Q: What does r²SCAN+rVV10 give for the MnPt(110)/SrNb₂O₆(010) interface (remark: this method failed a lab check: work of separation)?
A: The work of separation per unit area is 1.28 J m⁻².